formula & symmetry & method & result \\
\hline
RbCdGeAs$_2$ & P-1 & r2SCAN+rVV10 & unit cell volume (Z = 4) 545.2 Å³ \\
HfTi$_3$ & P-6m2 & PBEsol & unit cell volume 72.17 Å³; number of formula units Z 1; volume per atom 18.04 Å³ \\
PtSiAs & Pbca & r2SCAN & unit cell volume (Z = 8) 413.3 Å³ \\
Ir$_2$Co$_4$AlGa$_5$ & I4/mmm & SevenNet-l3i5 (machine-learned potential) & unit cell volume (24 atoms) 304.7 Å³ \\
Ca$_2$Sn$_3$Si$_3$O$_{11}$ & P-6 & r2SCAN+rVV10 & unit cell volume (57 atoms) 838.5 Å³; volume per atom 14.71 Å³ \\
rock-salt HfC & Fm-3m & PBE+SOC & unit cell volume 100.3 Å³; number of formula units Z 4 \\
TlCu3Te2 & C2/m & r2SCAN & unit cell volume 552.2 Å³; number of atoms in the cell 24 \\
cubic aluminium arsenide & - & PET-OMAD-S (machine-learned potential) & unit cell volume (8 atoms) 183.2 Å³ \\